ScZr2Cu3 intermetallic in #123
functional: r²SCAN
remark: metallic, and in good metals electrons carry most of the heat
bulk over shear modulus: 2.80
longitudinal sound speed: 4.99 km/s
transverse sound speed: 2.46 km/s
mean sound speed: 2.76 km/s
Debye temperature: 318 K
minimum lattice thermal conductivity: 0.83 W/(m K)

Pnma YScO3(100) on F-43m AlP(110)
functional: r2SCAN+rVV10
work of separation: 1.99 J/m²
shortest distance across: 1.79 Å
interface dipole: -1.28 eV

K2NiZr2F12·6H2O in #14
functional: r2SCAN+U
Curie Weiss temperature: -0.34 K

indium aluminum nitride (In2AlN3) in #36, Vac(N)
functional: a hydrogen-like model (on r2SCAN+rVV10's band mass)
remark: a hydrogen-like estimate
defect's donor level by DD-RSH-CAM, below the conduction-band bottom: 0.02 eV

thallium chloride (TlCl4) in #12
functional: r2SCAN+rVV10
energy above hull: 37 meV/atom
cohesive energy: 2.28 eV/atom
density: 3.57 g/cm³
formation energy with spin-orbit coupling: -0.738 eV/atom

La3Ga5SnO14 in P321, interstitial H, in the growth that favours it most
functional: r2SCAN with HSE06 band edges
remark: By its imaginary polar vibration the perfect crystal would distort at 0 K, and these numbers are for the undistorted form
formation energy with Fermi level at valence band top (charge +1): -2.20 eV
formation energy with Fermi level at valence band top (charge -1): 5.49 eV

lanthanum nickel zinc germanide (La2Ni4ZnGe3) in #115
functional: r²SCAN
unscreened plasma energy of free electrons: 3.83 eV
least unscreened plasma energy over polarisations: 3.06 eV
lowest plasmon: 14.63 eV
plasmonic quality −ε1/ε2 at 633 nm: 0.27
sunlight absorbed by an opaque piece: 42 %
daylight through a 10 nm film: 33 %

Ta2VMn3 intermetallic in #194
functional: r2SCAN + SOC
orbital moments (spins along c, Ta): -0.006 μB

zinc rhodium telluride (ZnRh2Te4) in #227
functional: r2SCAN+rVV10
vibrational free energy (50 K): 27 meV/atom
vibrational free energy (100 K): 22 meV/atom
vibrational free energy (200 K): 1 meV/atom
vibrational free energy (298 K): -32 meV/atom
vibrational free energy (600 K): -175 meV/atom
vibrational free energy (1000 K): -424 meV/atom

Pmc21 AlGaN2(100) [wurtzite (11-20)] on Fm-3m MgS(100)
functional: r2SCAN+rVV10
work of separation: 2.42 J/m²
shortest distance across: 2.08 Å
interface dipole: 0.668 eV

cerium manganese silicide (CeMn2Si2) in #139
functional: r²SCAN
electrons per atom (filled shells, Si 3p): 3.2
band centre from the Fermi level (filled shells, Si 3p): -3.23 eV

Ba2Cu2Cm2Ti2O11 in P4/mmm
functional: r²SCAN
energy above hull: 13 meV/atom
cohesive energy: 6.03 eV/atom
density: 8.06 g/cm³
net moment: 0.00 μB per formula unit
formation energy with spin-orbit coupling: -2.858 eV/atom

vanadium sulfide (VS3) in #11, (10-3) surface plane, terminated by S (out of VS), with S, S, V (out of VS) and VS beneath
functional: r2SCAN+rVV10
outer atoms move out from slab middle (S): -0.03 Å

tin vanadium oxide (SnVO2) in #12
functional: r2SCAN+U
rms displacement at 298 K (O, a): 0.078 Å
rms displacement at 298 K (O, b): 0.075 Å
rms displacement at 298 K (O, c): 0.077 Å

barium titanium oxide (Ba3Ti2O7) in #42
functional: r²SCAN
calculated non-polar reference's band gap: 2.30 eV

Sr3Ni3Zn intermetallic in #63
functional: r²SCAN
plasma frequency: 2.65 eV
rms Fermi velocity: 3.19 ×10⁵ m/s
resistivity times mean free path: 24.4 ×10⁻¹⁶ Ω m²
lowest plasma frequency: 2.30 eV
highest plasma frequency: 2.86 eV
resistivity times mean free path along best axis: 21.7 ×10⁻¹⁶ Ω m²

BaHfAg4 intermetallic in #51
functional: r²SCAN
remark: the magnetic order is undecided
largest atomic moment: 0.08 μB
magnetisation: 0.02 T
size of the spin polarisation at Fermi level: 1 %

hafnium silicide (Hf3Si2) in #127
functional: r²SCAN
density of states within about 0.2 eV of the Fermi level: 0.631 states/eV per atom

vacancy-ordered double perovskite cesium tellurium chloride in #225
functional: r2SCAN+rVV10
energy above hull: 0.0 meV/atom
cohesive energy: 2.94 eV/atom
density: 3.61 g/cm³
formation energy with spin-orbit coupling: -1.608 eV/atom
experimental value: density = 3.51 g/cm³ (cubic)

LaYAgGa in F-43m
functional: r²SCAN
bulk modulus: 63 GPa

ScZr2Pt9 in P4/mmm
functional: r²SCAN
plasma frequency: 3.25 eV
rms Fermi velocity: 4.53 ×10⁵ m/s
resistivity times mean free path: 24.6 ×10⁻¹⁶ Ω m²
lowest plasma frequency: 2.97 eV
highest plasma frequency: 3.38 eV
resistivity times mean free path along best axis: 23.9 ×10⁻¹⁶ Ω m²

C28H18N4O8Zn2 in #2
functional: r2SCAN+rVV10
elastic constant (C44): 7.0 GPa
elastic constant (C55): 20.1 GPa
elastic constant (C66): 9.1 GPa
elastic constant (C14): 4.9 GPa
elastic constant (C15): 26.2 GPa
elastic constant (C16): 8.0 GPa

Mn4Co3Rh in I4/mmm
functional: r²SCAN
colour CIELAB (L*): 76
colour CIELAB (a*): -2
colour CIELAB (b*): -6
colour CIELAB (C*): 7

La3RhSe2 in C2/m
functional: r²SCAN
volume: 28.5 Å³ per atom